Calculated properties

When NbVW in P4/nmm is calculated with DFT-r2SCAN, the cell volume V is 94.08 Å³ and the number of atoms in the cell is 6.
We ran DFT-PBE on Th3C2N3 in Cm and found that its cell volume V (16 atoms) is 266.7 Å³.
We ran rVV10 on C3H3N7Se3 in P-1 and found that its cell volume V is 445.7 Å³ and its number of formula units Z is 2.
When Al8AsP3Sb4 in C2 is calculated with PET-OMAD-S (machine-learned potential), the cell volume V is 789.0 Å³ and the number of formula units Z is 2.
We ran PET-OMat-S (machine-learned potential) on Sn2GeSi5 in Pmm2 and found that its cell volume V is 193.7 Å³ and its number of atoms in the cell is 8.
We ran DFT-PBEsol on B2 ScZn in Pm-3m and found that its cell volume V is 35.98 Å³ and its number of formula units Z is 1.
We ran DFT-PBEsol on the sodium indium bismuth hydride NaInBiH in P63mc and found that its cell volume V (8 atoms) is 203.1 Å³.
When HfZrTi2N4 in Pmm2 is calculated with MACE-MPA-0 (machine-learned potential), the cell volume V is 85.79 Å³, the number of formula units Z is 1 and the volume per atom is 10.72 Å³.
When Al3N2Sb in P3m1 is calculated with DFT-r2SCAN, the cell volume V is 93.99 Å³ and the number of formula units Z is 1.
When InBi in P4/nmm is calculated with PET-OMAD-S (machine-learned potential), the cell volume V is 116.1 Å³, the number of formula units Z is 2 and the volume per atom is 29.03 Å³.
We ran DFT-r2SCAN on the Re-Cr compound ReCr5 in P-1 and found that its cell volume V is 71.84 Å³ and its number of formula units Z is 1.
We ran DFT-PBE on NaNbSe2 in P63/mmc and found that its cell volume V (Z = 2) is 166.0 Å³ and its volume per atom is 20.75 Å³.
When MgCd2Se2Te in Imm2 is calculated with DFT-PBEsol, the cell volume V (12 atoms) is 354.1 Å³.
We ran DFT-r2SCAN on the cesium lanthanum rhodium arsenide CsLaRh4As4 in P4/mmm and found that its cell volume V (10 atoms) is 216.6 Å³.
We ran DFT-PBEsol on ordered Mg0.5Zn0.5S0.25Te0.5Se0.25 in Pm and found that its cell volume V is 209.9 Å³ and its number of atoms in the cell is 8.
We ran BEEF-vdW on Sn3Ge4C in P3m1 and found that its cell volume V (Z = 1) is 203.9 Å³.
We ran DFT-r2SCAN on the zirconium niobium carbide ZrNbC2 in R-3m and found that its cell volume V (hexagonal axes, Z = 3) is 145.0 Å³ and its volume per atom is 12.08 Å³.
When the erbium bismuth tungsten oxide ErBiW2O9 in Pnma is calculated with MS2, the cell volume V (52 atoms) is 701.0 Å³.
When TaMoCN in Cm is calculated with DFT-r2SCAN, the cell volume V (8 atoms) is 84.88 Å³.
When Ho2O3 in C2/m is calculated with DFT-r2SCAN, the cell volume V is 403.5 Å³ and the number of formula units Z is 6.
We ran DFT-PBEsol on the barium selenide Ba2Se3 in P-1 and found that its cell volume V (Z = 1) is 163.4 Å³.
We ran DFT-r2SCAN on MgCd3S3Se in Fmm2 and found that its cell volume V is 1308 Å³ and its number of formula units Z is 8.
When the strontium cerium tin oxide Sr2CeSnO6 in P4/mmm is calculated with PET-OMat-S+D3(BJ) (machine-learned potential), the cell volume V (10 atoms) is 153.3 Å³.
When Cs2CdF4 in I4/mmm is calculated with r2SCAN+rVV10, the cell volume V (Z = 2) is 288.5 Å³.
When fcc Ir is calculated with DFT-PBEsol, the cell volume V is 56.32 Å³, the number of atoms in the cell is 4 and the volume per atom is 14.08 Å³.
We ran MACE-MPA-0 (machine-learned potential) on LaTiSc2O6 in R32 and found that its cell volume V (hexagonal axes, Z = 3) is 378.0 Å³ and its volume per atom is 12.60 Å³.
We ran DFT-PBE on Lu2Sc2As3P in I4/mmm and found that its cell volume V is 344.3 Å³ and its number of formula units Z is 2.
We ran MACE-MPA-0 (machine-learned potential) on rock-salt AgF in Fm-3m and found that its cell volume V is 127.9 Å³ and its number of formula units Z is 4.
We ran DFT-PBEsol on the uranium iridium germanide U3Ir4Ge4 in Immm and found that its cell volume V is 394.5 Å³ and its number of atoms in the cell is 22.
We ran DFT-PBEsol on the magnesium mercury oxide Mg2HgO3 in Pmmm and found that its cell volume V (Z = 2) is 136.6 Å³.
We ran DFT-HSE06 on LaIrGeN in P4/nmm and found that its cell volume V is 138.5 Å³, its number of atoms in the cell is 8 and its volume per atom is 17.31 Å³.
We ran DFT-r2SCAN on the sodium bismuth rhodium oxide NaBi2RhO6 in R3 and found that its cell volume V (hexagonal axes, 30 atoms) is 408.3 Å³.